Computed values

Formula & Symmetry & Functional & Least direct gap by QSGW [eV] \\
\hline
CsK2As (cesium potassium arsenide) & Fm-3m & QSGW & 2.37 \\